DFT results

Zn5TeSe4 [#119] by r2SCANh → cell volume 476.8 Å³, number of atoms in the cell 20, volume per atom 23.84 Å³
SnSiO4 [#88] by rigid-ion Morse (force field) → unit cell volume 243.5 Å³, number of atoms in the cell 24